DFT (r2SCAN) gives half-Heusler NbRuSb (300 K) a frequency below which heat is carried in 100 nm grains (50%) of 107 cm-1 and a frequency below which heat is carried in 100 nm grains (90%) of 199 cm-1.
DFT (r2SCAN) gives ZnAl7 (space group Fm-3m) an electrons per atom (filled shells, Zn 3d) of 9.9, a band centre from the Fermi level (filled shells, Zn 3d) of -7.99 eV, an electrons per atom (filled shells, Al 3p) of 2.2 and a band centre from the Fermi level (filled shells, Al 3p) of -4.61 eV.
DFT (r2SCAN) predicts that CsCl-type YbCd has an electrons per atom (filled shells, Yb 5d) of 2.2, a band centre from the Fermi level (filled shells, Yb 5d) of -2.04 eV, an electrons per atom (filled shells, Yb 4f) of 13.8, a band centre from the Fermi level (filled shells, Yb 4f) of -0.34 eV, an electrons per atom (filled shells, Cd 4d) of 9.9 and a band centre from the Fermi level (filled shells, Cd 4d) of -9.01 eV.
hybrid DFT (HSE06) predicts that the (111) surface of sulvanite-type Cu$_{3}$VSe$_{4}$ (V termination above 3 Se, from the bulk band edges) has a surface ionization energy of 4.5 eV.
DFT (r2SCAN) gives Ba$_{2}$Ca$_{2}$Ni$_{3}$C$_{5}$ (space group C2/m) a mean Bader basin volume (Ba) of 26.5 Å³, a mean Bader basin volume (Ca) of 14.3 Å³, a mean Bader basin volume (Ni) of 19.1 Å³ and a mean Bader basin volume (C) of 15.3 Å³.
r²SCAN+rVV10 gives C$_{16}$H$_{24}$MgN$_{2}$O$_{8}$ (space group P$\bar{1}$) a volume of 9 Å³/atom.
r²SCAN+rVV10 gives Td-TaIrTe$_{4}$(001) deposited on hexagonal GdInO$_{3}$(11$\bar{2}$0) a shortest distance across of 2.97 Å and an interface dipole of -0.389 eV.
r²SCAN+rVV10 with HSE06 band edges gives C2/c LuNbO4(010) on P42/mmc PtS(112), fit 2 a valence offset (film less substrate) of -3.17 eV and a conduction offset (film less substrate) of 0.466 eV.
HSE06 with spin-orbit coupling where it matters, over all directions gives BaZr$_{2}$O$_{5}$ (space group Pnma) a mean electron effective mass of 2.35 m_e.
AM05 predicts that Al4PAsSb2 (space group P3m1) has a volume of 25 Å³/atom.
HSEsol predicts that CH$_{7}$P$_{7}$O$_{4}$ (space group Pc) (at a pressure of 3 GPa) has a theoretical band gap of 1.8 eV.
r²SCAN+rVV10 with HSE06 band edges predicts that a substitutional As impurity at the Se site in Te$_{2}$Se (space group P6$_{3}$mc) (growth conditions giving the lowest defect formation energy) has a formation energy with Fermi level in mid gap of 0.97 eV.
DFT (r2SCAN) gives Cs$_{3}$AgSi$_{4}$ (space group Pmmn) a distance to the next valence band of 0.00 eV.
DFT (r2SCAN) gives MnSbSe2Cl (space group C2/m) a free path beyond which half of the heat is carried at 300 K by the Boltzmann equation in r2SCAN of 9.2 nm and a share of the heat-carrying phonons' scattering that is by four-phonon collisions at 300 K by the Boltzmann equation in r2SCAN of 9.2 %.
DFT-PBEsol gives InGa$_{2}$Al$_{3}$As$_{6}$ (space group P3m1) (uniaxial strain ε = +0.8% along [11$\bar{2}$0]) a theoretical band gap of 0.5 eV.
hybrid DFT (HSE06) predicts that TiZr$_{2}$Zn$_{3}$ (space group P4/mmm) has a volume of 17 Å³/atom.